| compound | symmetry | measured | method | ΔEf [eV per atom] |
|---|---|---|---|---|
| monoclinic LaY2ScP4 | No. 10 | - | r²SCAN | -1.74 |
| monoclinic AlO(OH) | No. 11 | AlO(OH) (boehmite, Cmcm): formation enthalpy -987.4 kJ/mol (298 K) | r2SCAN+rVV10 | -2.52 |
| tetragonal MoPt2 | No. 139 | - | r²SCAN | -0.24 |
| monoclinic Sr2CrNpO6 | No. 12 | - | r2SCAN+U | -3.09 |
| tetragonal Pt2AuIn | No. 123 | - | MS1 | -0.33 |
| Sr5N2Se2 | C2/m | - | r2SCAN+rVV10 | -1.40 |
| HfCuGe | P-6m2 | - | SevenNet-l3i5 (machine-learned potential) | -0.46 |
| monoclinic Cs2Li2P2S6 | No. 12 | - | r2SCAN+rVV10 | -1.06 |